Computed values

Compound	Symmetry	Functional	Calculated minimum direct band gap (G0W0+SOC) [eV]	Calculated offset of the smallest direct gap above the band gap in G0W0 with SOC [eV]
In5AsP4	I-4	G0W0 from r²SCAN (with r²SCAN's spin-orbit coupling added)	1.19	0.00
orthorhombic PbZrO4	Cmmm	G0W0 from r²SCAN (with r²SCAN's spin-orbit coupling added)	2.62	0.00
rhombohedral Ba3Sc4O9	R-3	G0W0 from r²SCAN (with r²SCAN's spin-orbit coupling added)	5.98	0.23
rhombohedral KScTeS	R3m	G0W0 from r²SCAN (with r²SCAN's spin-orbit coupling added)	2.56	0.72
trigonal Cs2LiAlF6	P-3m1	G0W0 from r²SCAN (with r²SCAN's spin-orbit coupling added)	11.93	0.00
rhombohedral Sr2MgCdAs2Te	R3m	G0W0 from r²SCAN (with r²SCAN's spin-orbit coupling added)	1.65	0.00
ilmenite-type ZnSnO3	R-3	G0W0 from r²SCAN (with r²SCAN's spin-orbit coupling added)	3.84	0.10
Li2Ca2Sn2Te5	P-3m1	G0W0 from r²SCAN (with r²SCAN's spin-orbit coupling added)	1.16	0.00
tetragonal SrLa2Te4	I-42d	G0W0 from r²SCAN (with r²SCAN's spin-orbit coupling added)	2.05	0.00
tetragonal Hf3Ni4Sb4	I-42m	G0W0 from r²SCAN (with r²SCAN's spin-orbit coupling added)	1.30	0.28